Computed values

formula & space group & system & method & remark & result \\
\hline
La2 Mn4 Sn4 Y1 & Immm, no. 71 & at 2 GPa & DFT (PBEsol) & not the ground state & net magnetic moment 1.18 μB/atom \\
AgAlSi$_2$O$_6$ & C2/c, #15 & - & r2SCAN meta-GGA & - & formation energy -2.64 eV/atom \\
Ba4Se3 & R-3m & - & r2SCAN+rVV10 & - & formation energy -2.01 eV/atom \\
Ca$_5$B$_3$O$_9$F & Cm, #8 & - & r2SCAN meta-GGA & - & formation energy -3.26 eV/atom \\
ScPtNiGa & P6$_3$mc, #186 & - & r2SCAN meta-GGA & - & lattice constant a 4.178 Å; lattice constant c 8.330 Å; density 9.720 g/cm³; mean distance to the nearest neighbour 2.571 Å \\
MnSc$_2$Se$_4$ & C2/m, #12 & absolute temperature 300 K & r2SCAN meta-GGA & - & lattice thermal conductivity within one 100 nm grain (a) 1.6 W/(m K); lattice thermal conductivity within one 100 nm grain (b) 3.1 W/(m K); lattice thermal conductivity within one 100 nm grain (c) 2.0 W/(m K) \\
Cs2SnSe3 & C2/m & (110) surface & r2SCAN meta-GGA & perhaps lowered by a distortion & surface energy 0.14 J/m2 \\
Y$_4$AuO$_7$ & C2/m, #12 & - & r2SCAN meta-GGA & - & states at Fermi level with spin-orbit coupling 0.04 per eV per atom \\